First-principles data

When HfZrMo<sub>2</sub>N<sub>4</sub> (R3m) is calculated with PBEsol, the cell volume (hexagonal axes) is 257.0 Å³, the number of atoms in the cell is 24 and the volume per atom is 10.71 Å³. When MgCdSeS (P3m1) is calculated with r2SCAN, the volume of the conventional unit cell (4 atoms) is 102.9 Å³. When rock-salt PbSe is calculated with r2SCAN, the unit-cell volume is 234.9 Å³ and the number of formula units Z is 4. We ran rVV10 on ZrTiS<sub>4</sub>Br<sub>4</sub> (C2) and found that its cell volume is 511.7 Å³ and its number of formula units Z is 2. We ran PBE on Sr<sub>7</sub>Pt<sub>3</sub> (P6<sub>3</sub>mc) and found that its cell volume V (20 atoms) is 706.4 Å³ and its volume per atom is 35.32 Å³. We ran PET-MAD-S 1.6 (machine-learned potential) on NbV2C (Cmcm) and found that its volume of the unit cell (Z = 4) is 190.2 Å³ and its volume per atom is 11.89 Å³. When Ga<sub>3</sub>S<sub>4</sub> (Fd-3m) is calculated with r2SCAN, the volume of the conventional unit cell is 1069 Å³ and the number of atoms in the cell is 56. We ran r2SCAN on Y<sub>2</sub>NiAlSi (Imm2) and found that its unit-cell volume is 197.2 Å³ and its number of atoms in the cell is 10. When ZrHgSe<sub>2</sub> (R-3m) is calculated with AM05, the volume of the unit cell (hexagonal axes, Z = 3) is 305.5 Å³. When half-Heusler TiNiSn (F-43m) is calculated with PET-OMat (a learned potential that was trained on PBE), at its own relaxed structure and not DFT's, the unit cell volume is 210.1 Å³ and the number of atoms in the cell is 12. When K2CN2 (C2/m) is calculated with r2SCAN, the volume of the conventional unit cell is 179.0 Å³ and the number of atoms in the cell is 10. We ran PBEsol on Y<sub>2</sub>CoPtC (P4/mmm) and found that its volume of the unit cell (5 atoms) is 85.36 Å³. We ran GFN1-xTB (tight binding) on C (R-3m) and found that its unit cell volume (hexagonal axes) is 104.4 Å³ and its number of atoms in the cell is 12. When Ba<sub>3</sub>Au<sub>2</sub>Zn<sub>2</sub>As<sub>4</sub> (P-3m1) is calculated with MACE-MPA-0 (machine-learned potential), the unit cell volume (11 atoms) is 294.8 Å³ and the volume per atom is 26.80 Å³. When RuCoSi<sub>2</sub> (P4/mmm) is calculated with MACE-MPA-0 (machine-learned potential), the cell volume is 46.49 Å³, the number of formula units Z is 1 and the volume per atom is 11.62 Å³. We ran PBE on L12 PdCu3 (Pm-3m) and found that its cell volume V (4 atoms) is 51.28 Å³.